r²SCAN gives ScHf2Ge2 (space group P4/mbm) a calculated band gap of 0.0 eV.
HSE06+SOC gives electron carriers in BaC2MgO6 (space group R-3m) a highest power factor over relaxation time (300 K) of 6.7 ×10¹⁰ W/(m K² s), a highest power factor over relaxation time (600 K) of 20 ×10¹⁰ W/(m K² s) and a highest power factor over relaxation time (900 K) of 37 ×10¹⁰ W/(m K² s).
r²SCAN gives Ge6HfMn4 (space group Fmm2) a mean Bader basin volume (Hf) of 15.8 Å³, a mean Bader basin volume (Mn) of 11.9 Å³ and a mean Bader basin volume (Ge) of 18.5 Å³.
r²SCAN predicts that Cu9GeZn2 (space group P4/mmm) has a lattice constant a of 3.703 Å, a lattice constant c of 10.55 Å, a density of 8.901 g/cm³ and a mean distance to the nearest neighbour of 2.551 Å.